Compound, Symmetry, Method, Remark, Result
KSnCl3, R3c, r2SCAN+rVV10 shifted to the HSE06 gap, -, direct absorption edge (α = 1 μm⁻¹) 4.20 eV; theoretical offset of the absorption onset above the band gap 0.00 eV; direct absorption edge (α = 10 μm⁻¹) 4.30 eV; direct-transition absorption coefficient α(589 nm) 0.00 per μm; ideal PCE at 0.5 μm absorber thickness (direct transitions only) 0.0 %
Rb3AuCl2, I4/mmm, r2SCAN+rVV10 shifted to the HSE06 gap, -, direct absorption edge (α = 1 μm⁻¹) 3.38 eV; theoretical offset of the absorption onset above the band gap 0.00 eV; direct absorption edge (α = 10 μm⁻¹) 3.40 eV; direct-transition absorption coefficient α(589 nm) 0.00 per μm; ideal PCE at 0.5 μm absorber thickness (direct transitions only) 1.8 %
CaSbF5, Cc, r2SCAN shifted to the HSE06 gap, -, direct absorption edge (α = 1 μm⁻¹) 6.34 eV; theoretical offset of the absorption onset above the band gap 0.29 eV; direct absorption edge (α = 10 μm⁻¹) 6.51 eV; direct-transition absorption coefficient α(589 nm) 0.00 per μm; ideal PCE at 0.5 μm absorber thickness (direct transitions only) 0.0 %
CeAgP4O12, P2_1/c, r2SCAN+U shifted to the HSE06 gap, -, direct absorption edge (α = 1 μm⁻¹) 6.33 eV; theoretical offset of the absorption onset above the band gap 2.02 eV; direct absorption edge (α = 10 μm⁻¹) 8.73 eV; direct-transition absorption coefficient α(589 nm) 0.00 per μm; ideal PCE at 0.5 μm absorber thickness (direct transitions only) 0.0 %
LiMnF4·H2O, Pnma, r2SCAN+U shifted to the HSE06 gap, -, direct absorption edge (α = 1 μm⁻¹) 3.79 eV; theoretical offset of the absorption onset above the band gap 0.09 eV; direct absorption edge (α = 10 μm⁻¹) 3.84 eV; direct-transition absorption coefficient α(589 nm) 0.00 per μm; ideal PCE at 0.5 μm absorber thickness (direct transitions only) 0.3 %
Ca2P2Se6, P2_1/c, r2SCAN shifted to the HSE06 gap, -, direct absorption edge (α = 1 μm⁻¹) 3.33 eV; theoretical offset of the absorption onset above the band gap 0.14 eV; direct absorption edge (α = 10 μm⁻¹) 3.49 eV; direct-transition absorption coefficient α(589 nm) 0.00 per μm; ideal PCE at 0.5 μm absorber thickness (direct transitions only) 2.2 %
NaScNp2O8, Cmmm, r2SCAN shifted to the HSE06 gap, -, direct absorption edge (α = 1 μm⁻¹) 3.84 eV; theoretical offset of the absorption onset above the band gap 0.71 eV; direct absorption edge (α = 10 μm⁻¹) 4.20 eV; direct-transition absorption coefficient α(589 nm) 0.00 per μm; ideal PCE at 0.5 μm absorber thickness (direct transitions only) 0.7 %
C4H10N8NiS2, C2/c, r2SCAN+rVV10 shifted to the HSE06 gap, -, direct absorption edge (α = 1 μm⁻¹) 4.30 eV; theoretical offset of the absorption onset above the band gap 0.00 eV; direct absorption edge (α = 10 μm⁻¹) 5.15 eV; direct-transition absorption coefficient α(589 nm) 0.00 per μm; ideal PCE at 0.5 μm absorber thickness (direct transitions only) 0.0 %
Rb2Sb2OF10, P21/c, r2SCAN shifted to the HSE06 gap, -, direct absorption edge (α = 1 μm⁻¹) 6.59 eV; theoretical offset of the absorption onset above the band gap 0.31 eV; direct absorption edge (α = 10 μm⁻¹) 7.40 eV; direct-transition absorption coefficient α(589 nm) 0.00 per μm; ideal PCE at 0.5 μm absorber thickness (direct transitions only) 0.0 %
CaHfV2O8, I-4m2, r2SCAN shifted to the HSE06 gap, -, direct absorption edge (α = 1 μm⁻¹) 4.46 eV; theoretical offset of the absorption onset above the band gap 0.37 eV; direct absorption edge (α = 10 μm⁻¹) 4.94 eV; direct-transition absorption coefficient α(589 nm) 0.00 per μm; ideal PCE at 0.5 μm absorber thickness (direct transitions only) 0.0 %
Rb2FeIF6, I4/mmm, r2SCAN+U shifted to the HSE06 gap, -, direct absorption edge (α = 1 μm⁻¹) 3.55 eV; theoretical offset of the absorption onset above the band gap 0.32 eV; direct-transition absorption coefficient α(589 nm) 0.00 per μm; ideal PCE at 0.5 μm absorber thickness (direct transitions only) 1.2 %
Rb3PdH5, P4/mbm, r2SCAN shifted to the HSE06 gap, -, direct absorption edge (α = 1 μm⁻¹) 3.92 eV; theoretical offset of the absorption onset above the band gap 0.12 eV; direct absorption edge (α = 10 μm⁻¹) 4.54 eV; direct-transition absorption coefficient α(589 nm) 0.00 per μm; ideal PCE at 0.5 μm absorber thickness (direct transitions only) 0.1 %
SnP2O6, Pbca, r2SCAN+rVV10 shifted to the HSE06 gap, -, direct absorption edge (α = 1 μm⁻¹) 5.42 eV; theoretical offset of the absorption onset above the band gap 0.56 eV; direct absorption edge (α = 10 μm⁻¹) 5.62 eV; direct-transition absorption coefficient α(589 nm) 0.00 per μm; ideal PCE at 0.5 μm absorber thickness (direct transitions only) 0.0 %
ordered K0.5Na0.5CaCl3, R3, r2SCAN+rVV10 shifted to the HSE06 gap, -, direct absorption edge (α = 1 μm⁻¹) 6.93 eV; theoretical offset of the absorption onset above the band gap 0.05 eV; direct absorption edge (α = 10 μm⁻¹) 7.57 eV; direct-transition absorption coefficient α(589 nm) 0.00 per μm; ideal PCE at 0.5 μm absorber thickness (direct transitions only) 0.0 %
Rb2Pb(SeO3)2, R-3m, r2SCAN shifted to the HSE06 gap + SOC, -, direct absorption edge (α = 1 μm⁻¹) 4.45 eV; theoretical offset of the absorption onset above the band gap 0.45 eV; direct absorption edge (α = 10 μm⁻¹) 4.54 eV; direct-transition absorption coefficient α(589 nm) 0.00 per μm; ideal PCE at 0.5 μm absorber thickness (direct transitions only) 0.0 %
Ag3ReCl7, Cm, r2SCAN+rVV10 shifted to the HSE06 gap, -, direct absorption edge (α = 1 μm⁻¹) 2.78 eV; theoretical offset of the absorption onset above the band gap 0.14 eV; direct absorption edge (α = 10 μm⁻¹) 3.13 eV; direct-transition absorption coefficient α(589 nm) 0.00 per μm; ideal PCE at 0.5 μm absorber thickness (direct transitions only) 6.9 %
C11H15N3O2, C2/c, r2SCAN+rVV10 shifted to the HSE06 gap, -, direct absorption edge (α = 1 μm⁻¹) 3.34 eV; theoretical offset of the absorption onset above the band gap 0.08 eV; direct absorption edge (α = 10 μm⁻¹) 3.52 eV; direct-transition absorption coefficient α(589 nm) 0.00 per μm; ideal PCE at 0.5 μm absorber thickness (direct transitions only) 2.1 %
CaNiGe2O6, P21/c, r2SCAN+U shifted to the HSE06 gap, -, direct absorption edge (α = 1 μm⁻¹) 5.04 eV; theoretical offset of the absorption onset above the band gap 0.83 eV; direct absorption edge (α = 10 μm⁻¹) 5.61 eV; direct-transition absorption coefficient α(589 nm) 0.00 per μm; ideal PCE at 0.5 μm absorber thickness (direct transitions only) 0.0 %
Pb(NH3)2Cl2, C2/m, r2SCAN+rVV10 shifted to the HSE06 gap, -, direct absorption edge (α = 1 μm⁻¹) 4.58 eV; theoretical offset of the absorption onset above the band gap 0.35 eV; direct absorption edge (α = 10 μm⁻¹) 5.29 eV; direct-transition absorption coefficient α(589 nm) 0.00 per μm; ideal PCE at 0.5 μm absorber thickness (direct transitions only) 0.0 %
CsZnInCl4, P2_1/m, r2SCAN+rVV10 shifted to the HSE06 gap, -, direct absorption edge (α = 1 μm⁻¹) 3.72 eV; theoretical offset of the absorption onset above the band gap 0.03 eV; direct absorption edge (α = 10 μm⁻¹) 3.86 eV; direct-transition absorption coefficient α(589 nm) 0.00 per μm; ideal PCE at 0.5 μm absorber thickness (direct transitions only) 0.5 %
ordered Ba0.5Ca0.5S, P4/nmm, r2SCAN+rVV10 shifted to the HSE06 gap, -, direct absorption edge (α = 1 μm⁻¹) 3.21 eV; theoretical offset of the absorption onset above the band gap 0.17 eV; direct absorption edge (α = 10 μm⁻¹) 3.83 eV; direct-transition absorption coefficient α(589 nm) 0.00 per μm; ideal PCE at 0.5 μm absorber thickness (direct transitions only) 2.7 %
Ba5Ho8Mn4O21, I4/m, r2SCAN+U shifted to the HSE06 gap, 4f levels left out, direct absorption edge (α = 1 μm⁻¹) 4.16 eV; theoretical offset of the absorption onset above the band gap 0.82 eV; direct absorption edge (α = 10 μm⁻¹) 5.55 eV; direct-transition absorption coefficient α(589 nm) 0.00 per μm; ideal PCE at 0.5 μm absorber thickness (direct transitions only) 0.4 %
Fr3Br2Cl, P-3m1, r2SCAN+rVV10 shifted to the HSE06 gap, -, direct absorption edge (α = 1 μm⁻¹) 5.22 eV; theoretical offset of the absorption onset above the band gap 0.10 eV; direct absorption edge (α = 10 μm⁻¹) 6.08 eV; direct-transition absorption coefficient α(589 nm) 0.00 per μm; ideal PCE at 0.5 μm absorber thickness (direct transitions only) 0.0 %
CoCr2GeO6, R3, r2SCAN+U shifted to the HSE06 gap, -, direct absorption edge (α = 1 μm⁻¹) 4.02 eV; theoretical offset of the absorption onset above the band gap 0.02 eV; direct absorption edge (α = 10 μm⁻¹) 4.24 eV; direct-transition absorption coefficient α(589 nm) 0.00 per μm; ideal PCE at 0.5 μm absorber thickness (direct transitions only) 0.0 %